Calculated properties

formula & space group & theory & total magnetization [μB per formula unit] \\
\hline
tetragonal CuSn$_2$Bi$_3$ & P4/mmm, No. 123 & r²SCAN+rVV10 & 0.00 \\